Computed values

V5CrMn6 (Immm)
functional: DFT (r2SCAN)
bulk modulus B0: 90 GPa

AgAlO2 (P63/mmc)
functional: r2SCAN+U+rVV10
bulk modulus B0: 180 GPa